Computed values

formula; space group; case; method; remark; result
Si–Al–O–N glass (28.4 at.% Si, 8.5 at.% Al, 50.5 at.% O and 12.6 at.% N); -; -; r2SCAN; a learned potential made the glass; low-frequency dielectric constant 5.65
Rb2GdYSe4; No. 164; -; r2SCAN+rVV10; -; "minimum yttrium–selenium bond distance d_min 2.89 Å; minimum gadolinium–selenium bond distance d_min 2.90 Å; minimum rubidium–selenium bond distance d_min 3.41 Å"
CaV2B6; No. 71; -; r2SCAN; -; "intensity reflection coefficient at 450 nm 45 %; intensity reflection coefficient at 550 nm 47 %; intensity reflection coefficient at 633 nm 52 %; intensity reflection coefficient at 650 nm 53 %"
MgHgS2; R-3m; (11-20) surface, 3.9 Å film; TASK; -; surface ionization energy 6.5 eV